DFT results

Compound, Space group, System, Functional, Remark, Result
Sc₂ZrAuN, "P4/mmm, #123", -, r²SCAN, -, shear modulus 89.1 GPa; Young's modulus 222 GPa; Poisson ratio 0.25; density 7.66 g/cm³; hydrostatic bulk modulus 145 GPa; universal anisotropy index 0.11
Pt2AuBi8, C2/m, -, r²SCAN+rVV10, -, states at the Fermi level per eV per atom of its element (Pt 5d) 0.21; states at the Fermi level per eV per atom of its element (Au 5d) 0.10; states at the Fermi level per eV per atom of its element (Bi 6s) 0.033; states at the Fermi level per eV per atom of its element (Bi 6p) 0.49
RuSn2, I4/mcm, -, HSE06, -, lowest optical phonon at the zone centre (negative if imaginary) 92.10 cm⁻¹
K₃PuZr₂Te₆, "C2/m, #12", -, r²SCAN+rVV10, -, magnetic moment 0.00 μB per atom
Ba₃S₂, "R3̄m, #166", -, HSE06, -, calculated band gap 0.00 eV
In₅AlP₆, "P3m1, #156", lattice fixed to that of In₅AlAs₆, PET-MAD-S 1.6 (machine-learned potential), -, lowest optical phonon at the zone centre (negative if imaginary) 37.47 cm⁻¹
CuAu-ordered Ga₂SbAs, -, "(112) slab, Ga₂SbAs-terminated, with Ga₂SbAs beneath, from the bulk band edges", r²SCAN+rVV10, -, surface electron affinity 4.45 eV
chalcopyrite BeSnAs₂, "I4̄2d, #122", -, r²SCANh, -, calculated least direct gap 1.66 eV; density 5.21 g/cm³; energy above competing phases -75 meV/atom
magnesium metaphosphate, "C2/c, #15", "neutral phosphorus vacancy (V_P), 8f (0.2, 0.01, 0.7), under phosphorus-rich growth conditions", r²SCAN, -, formation energy 11.47 eV
Li₃Sb₂(PO₄)₃, "P2₁/c, #14", -, r²SCAN, -, density 3.49 g/cm³; energy above competing phases 45 meV/atom; cohesive energy 4.91 eV/atom
Na2Cu2Si4O11·2H2O, P-1, -, HSE06, -, electronic permittivity 2.57; refractive index 1.60; birefringence 0.055; reflectance below the gap 0.054; electronic polarisability 22.3 Å³ per formula unit
MgZn2Te3, Cc, -, r²SCAN+rVV10, -, bulk over shear modulus 2.39; longitudinal sound speed 3.83 km/s; transverse sound speed 1.99 km/s; mean sound speed 2.22 km/s; Debye temperature 214 K; minimum lattice thermal conductivity 0.45 W/(m K)
GeAsP, "C2, #5", at a temperature of 300 K, r²SCAN+rVV10, -, lattice thermal conductivity within one 100 nm grain (a) 2.1 W/(m K); lattice thermal conductivity within one 100 nm grain (b) 7.6 W/(m K); lattice thermal conductivity within one 100 nm grain (c) 7.2 W/(m K)
trifluorosilane, "P6₃, #173", external pressure of 8 GPa, r²SCAN+rVV10, -, volume 9.9 Å³ per atom
BaBr4, P-1, -, r²SCAN+rVV10 shifted to the HSE06 gap, -, refractive index at 589 nm (at 41° from b) 1.83; refractive index at 589 nm (at 23° from c) 1.85; refractive index at 589 nm (at 44° from a) 3.21
NaY3SiS7, P63, -, r²SCAN, signs depend on the cell's orientation, ions' part of the Pockels coefficient (r13) 1.99 pm/V; ions' part of the Pockels coefficient (r33) -0.98 pm/V; ions' part of the Pockels coefficient (r51) 0.33 pm/V; ions' part of the Pockels coefficient (r41) -0.17 pm/V
Sr₂Cu(HSeO₃)₂(SeO₃)₂, "P1̄, #2", at a temperature of 300 K, r²SCAN, -, lattice thermal conductivity within one 100 nm grain (a) 2.0 W/(m K); lattice thermal conductivity within one 100 nm grain (b) 1.5 W/(m K); lattice thermal conductivity within one 100 nm grain (c) 1.3 W/(m K)
Ca₅AgZn₄, "P4/mmm, #123", -, r²SCAN, -, mean Bader charge (Ca) 1.30 e; mean Bader charge (Ag) -1.33 e; mean Bader charge (Zn) -1.29 e
GaS2, P-1, at 300 K, r²SCAN+rVV10, -, lattice thermal conductivity (a) 11 W/(m K); lattice thermal conductivity (b) 1.5 W/(m K); lattice thermal conductivity (c) 7.4 W/(m K)
Y₄C, "P3̄m1, #164", -, r²SCAN, -, electrons outside the atoms per formula unit 0.27
TaNbW₂C₂, "Pm, #6", -, PET-OMat-S (machine-learned potential), -, volume 13.3 Å³ per atom
SrTiGeO₅, "P2₁/c, #14", -, r²SCAN, -, shear modulus 47.7 GPa; Young's modulus 126 GPa; Poisson ratio 0.32; density 4.67 g/cm³; hydrostatic bulk modulus 109 GPa; universal anisotropy index 4.5
2H-WTe2, P63/mmc, -0.8% uniaxial strain along [0001], r²SCAN+rVV10, -, lowest optical phonon at the zone centre (negative if imaginary) 22.96 cm⁻¹
PtTeSe on MoTeS, -, -, r²SCAN+rVV10 with HSE06 band edges, this method failed a lab check: barrier for holes, hole barrier from the lower sheet into the upper -0.535 eV